First-principles data

Calculations on AlHgZr2 (space group Cmmm, No. 65) with r²SCAN yield a unit-cell volume of 161.6 Å³ and a number of formula units Z of 2.
With PBE+D3(BJ), we obtain for In4AlGa3S3Se5 (space group Pm) a unit-cell volume (16 atoms) of 413.4 Å³.
With rVV10, we obtain for TiZrHf2S8 (space group Pm, No. 6) a unit-cell volume of 267.8 Å³ and a number of formula units Z of 1.
With SevenNet-0 (machine-learned potential), we obtain for Al2YGe2 (space group P-3m1, No. 164) a unit-cell volume of 105.5 Å³, a number of formula units Z of 1 and a volume per atom of 21.11 Å³.
Calculations on SnIn2CdO6 (space group P-6m2, No. 187) with SevenNet-l3i5 (machine-learned potential) yield a unit-cell volume of 142.6 Å³ and a number of atoms in the cell of 10.
Calculations on MgAc2SiO6 (space group Cmc21, No. 36) with r²SCAN yield a unit-cell volume of 593.6 Å³ and a number of formula units Z of 4.
With r²SCAN, we obtain for Ti2AlC (space group R3m) a unit-cell volume (hexagonal axes) of 166.4 Å³, a number of formula units Z of 3 and a volume per atom of 13.87 Å³.
With r²SCAN+rVV10, we obtain for Ta2CO7 (space group P-1) a unit-cell volume of 996.8 Å³ and a number of atoms in the cell of 80.
With DFT-LDA, we obtain for ZnGeTe2 (space group P3m1, No. 156) a unit-cell volume (Z = 1) of 105.8 Å³.
Calculations on Sc6Mg2C (space group Fm-3m, No. 225) with DFT-LDA yield a unit-cell volume (36 atoms) of 734.9 Å³ and a volume per atom of 20.41 Å³.
Calculations on Zn3Pt4Pd4 (space group Cm, No. 8) with r²SCAN yield a unit-cell volume (Z = 2) of 323.8 Å³.
With GGA-PBEsol, we obtain for PbSi7C3Ge5 (space group R3m, No. 160) a unit-cell volume (hexagonal axes, Z = 3) of 860.1 Å³.
With r²SCAN, we obtain for Sc4Bi2SeS (space group I-4m2) a unit-cell volume of 372.8 Å³ and a number of formula units Z of 2.
Calculations on Al8FeY2 (space group P4/mmm, No. 123) with r²SCAN yield a unit-cell volume (Z = 1) of 198.7 Å³.
Calculations on Co2Ru3Mo (space group P-6m2, No. 187) with MACE-MPA-0 (machine-learned potential) yield a unit-cell volume of 79.37 Å³ and a number of atoms in the cell of 6.
With r²SCAN, we obtain for VAsO4 (space group P-1) a unit-cell volume of 204.6 Å³ and a number of formula units Z of 2.
With GGA-PBEsol, we obtain for dipalladium silicide (space group P4/nmm, No. 129) a unit-cell volume (Z = 2) of 85.97 Å³ and a volume per atom of 14.33 Å³.
With r²SCAN, we obtain for GaPd6La2B (space group Pmmn, No. 59) a unit-cell volume of 368.4 Å³ and a number of atoms in the cell of 20.
Calculations on yttrium oxide hydroxide (space group P21/m, No. 11) with r²SCAN yield a unit-cell volume (Z = 2) of 88.32 Å³ and a volume per atom of 11.04 Å³.
Calculations on GaZnMn6Nb6Si4 (space group P3, No. 143) with r²SCAN yield a unit-cell volume of 269.1 Å³ and a number of atoms in the cell of 18.
Calculations on Fe3Mo3ZrSi6 (space group Cmm2, No. 35) with GGA-PBE (remark: not the ground state) yield a unit-cell volume (Z = 2) of 375.2 Å³ and a volume per atom of 14.43 Å³.
Calculations on HfS2Cl2 (space group C2/m, No. 12) with r²SCAN+D3(BJ) yield a unit-cell volume (Z = 4) of 455.1 Å³.
With GGA-PBE, we obtain for Ga2ScAlO6 (space group P4/mmm) a unit-cell volume (10 atoms) of 118.5 Å³ and a volume per atom of 11.85 Å³.
With GGA-PBEsol, we obtain for CuNaH2O2 (space group C2, No. 5) a unit-cell volume of 131.2 Å³ and a number of formula units Z of 2.
With r²SCAN, we obtain for Sn3Ba5 (space group I4/mcm, No. 140) a unit-cell volume of 1413 Å³ and a number of atoms in the cell of 32.
Calculations on scandium orthovanadate (space group Cmcm, No. 63) with GGA-PBEsol yield a unit-cell volume (Z = 4) of 311.3 Å³ and a volume per atom of 12.97 Å³.
Calculations on Nb3Hf2CN4 (space group Cm, No. 8) with PET-MAD-S 1.6 (machine-learned potential) yield a unit-cell volume (20 atoms) of 227.8 Å³.
Calculations on In2Co3B2 (space group Cmmm, No. 65) with GGA-PBEsol yield a unit-cell volume of 159.6 Å³ and a number of formula units Z of 2.
Calculations on Ga2P2SnO8 (space group P-3, No. 147) with r²SCAN+rVV10 yield a unit-cell volume of 189.1 Å³, a number of atoms in the cell of 13 and a volume per atom of 14.55 Å³.
Calculations on CrTi3MoN5 (space group I4mm) with GGA-PBEsol (remark: not the ground state) yield a unit-cell volume of 185.0 Å³ and a number of atoms in the cell of 20.
With GGA-PBEsol, we obtain for Au2Hf (space group I4/mmm, No. 139) a unit-cell volume (Z = 2) of 107.2 Å³.
Calculations on MoNb3N4 (space group P-6m2, No. 187) with SevenNet-0 (machine-learned potential) yield a unit-cell volume (Z = 1) of 86.47 Å³.